Calculated properties

Crystal, Symmetry, System, Method, Result, observed
trigonal Nb2CSe2, P-3m1, -, r²SCAN+rVV10, E_exfol 25.6 meV/Å²; energy of exfoliation 49 meV atom⁻¹; monolayer DOS at EF 0.18 per eV per atom; work function W of the 2D sheet 5.27 eV; overall nucleus-to-nucleus thickness of the 2D sheet 5.90 angstrom, -
rhombohedral Rb4CdSb2, R-3m, -, r²SCAN+rVV10, valence-band separation Ev1 − Ev2 0.00 eV, -
cubic YbPdH3, Pm-3m, -, r2SCAN, max. phonon frequency 1378 cm⁻¹; centroid of the phonon DOS 526 cm⁻¹; ΘD from the first moment of the phonon DOS 1010 K; largest gap in the vibrational density of states (VDOS) 207 cm⁻¹; zero-point vibrational energy (ZPVE) 97.9 meV atom⁻¹; specific heat cv at 298 K 0.271 J/g·K, -
Cs2Li2PaTe4, C2/m, -, r²SCAN+rVV10, largest local spin moment inside an integration sphere 1.07 μB, -
rhombohedral Nb6Zn7, R-3m, -, r2SCAN, CIE L* 80; a* value 0.00; colour coordinate b* 5; C* 5, -
tetragonal LaPt2Ga2, I4/mmm, -, r2SCAN, ε2 at 3 eV excluding the intraband (Drude) term 8.8; ε2 at 5 eV excluding the intraband (Drude) term 9.9, -
tetragonal Pt12ZnSb3, P4/mmm, -, r2SCAN, resistivity–mean free path product along the worst axis 41.4 ×10⁻¹⁶ Ω m², -
Ta3AlC2 MAX phase, -, at 4 GPa, r2SCAN, softest optical mode frequency at q = 0 (negative if unstable) 51.77 cm⁻¹, -
monoclinic C12H17KO, P2_1, -, r²SCAN+rVV10, electron m* (∥ b) 1.8 m_e; electron effective mass at 17° from c* 4.5 m_e; electron effective mass me* at 17° from a 16 m_e, -
NiAs-type PtSn, P63/mmc, -, r2SCAN, mass density 12.84 g cm⁻³; signed distance to the hull of all other phases (positive above) -84 meV atom⁻¹; energy of cohesion 5.08 eV atom⁻¹; DOS at the Fermi level 0.34 per eV per atom, "density 13.18 g/cm³ (niggliite, nickeline group)"
tetragonal Th2BeC2, I4/mmm, -, r2SCAN, thorium 6d occupation number per atom 2.4; thorium 5f occupation number per atom 0.5; Th 5f-band center vs. EF (occupied states) -1.90 eV; carbon 2p occupation number per atom 3.1; C 2p-band center vs. EF (occupied states) -2.58 eV, -
Mg3Si2, P43212, -, r2SCAN, mean Bader atomic volume of magnesium 6.9 Å3; mean Bader atomic volume of silicon 36.5 Å3, -